Calculated properties

Mg2Hg3Zn3S8 (P3m1) by DFT (r2SCAN) -> cell volume V 362.9 Å³, number of formula units Z 1, volume per atom 22.68 Å³
Rb4Ge(P2Se6)2 (Pca2_1) by r2SCAN+rVV10 -> cell volume V 2503 Å³, number of formula units Z 4, volume per atom 29.80 Å³